We ran r2SCAN+rVV10 on Ag$_{3}$SbSe$_{3}$ in R3c and found that its net spin moment is 0.0 μ_B/atom.
We ran r2SCAN+rVV10 with HSE06 band edges on the cubic CdS (110)/Pb$_{2}$OClF (010) heterointerface, fit 3 and found that its VBM of CdS relative to Pb$_{2}$OClF is 0.892 eV and its CBM of CdS relative to Pb$_{2}$OClF is -0.334 eV.
We ran r2SCAN on calcium closo-dodecaborate (CaB$_{12}$H$_{12}$) in C2/c (at T = 300 K) and found that its cubic-to-harmonic force ratio in percent at classical thermal displacements is 15.
We ran r2SCAN+rVV10 on Cs2NaDyCl6 in Fm-3m and found that its V/N is 30 A^3/atom.
We ran r2SCAN on the (110) surface of defect chalcopyrite ZnGa2S4 in I-4 (ending in half a plane of GaS2 over ZnGaS2) and found that its average surface formation energy is 0.69 J/m², its E − E$_{VBM}$ of occupied surface states is 0.92 eV and its half the trace of the mean surface stress tensor (tensile positive) is 0.0 N/m.
When plutonium(VI) oxide (PuO$_{3}$) in Pm$\bar{3}$m is calculated with r2SCAN+U, the calculated E$_{g}$^dir is 0.85 eV and the calculated fundamental gap including spin–orbit effects is 0.17 eV.
When Li on Cd's site in Cd3SiO5 in P4/nmm (site 4d at 0 0 0) is calculated with HSE06 (remark: further charges may be stable), the (0/-1) charge transition level above the VBM is 0.80 eV and the (0/-1) charge transition level below the CBM is 1.72 eV.
When CaAgGa in C2/m is calculated with r2SCAN, the partial DOS of Ca 3d states at E$_{F}$ per eV and Ca atom is 0.38, the partial DOS of Ag 4d states at E$_{F}$ per eV and Ag atom is 0.044, the partial DOS of Ga 4s states at E$_{F}$ per eV and Ga atom is 0.036 and the partial DOS of Ga 4p states at E$_{F}$ per eV and Ga atom is 0.49.
We ran r2SCAN+D3(BJ) on monochlorogermane (GeH$_{3}$Cl) in Cmc2$_{1}$ (at 1 gigapascals) and found that its minimum optical phonon frequency ω$_{min}$ at the Γ point (imaginary modes negative) is 54.33 cm-1.
When electrons as charge carriers in divanadium pentoxide (V$_{2}$O$_{5}$) in Cc is calculated with r2SCAN + spin-orbit coupling, the (S²σ/τ)_max at room temperature is 6.4 ×10¹⁰ W/(m K² s), the (S²σ/τ)_max at T = 600 K is 16 ×10¹⁰ W/(m K² s) and the (S²σ/τ)_max at T = 900 K is 21 ×10¹⁰ W/(m K² s).
When the Pd (110)/Ga$_{2}$AsP (100) [zincblende (110)] interface is calculated with r2SCAN+rVV10, the smallest cross-interface atomic separation is 2.45 Å and the interface dipole is 0.08 eV.
We ran r2SCAN+rVV10 on Sn$_{2}$Pb$_{4}$SiO$_{8}$ in I$\bar{4}$m2 (remark: doubtful: the cell and its end members may not have kept one structure) and found that its ΔE$_{mix}$ vs. F$\bar{4}$3m Sn$_{6}$SiO$_{8}$ and F$\bar{4}$3m Pb$_{6}$SiO$_{8}$ is -14.10 meV/atom.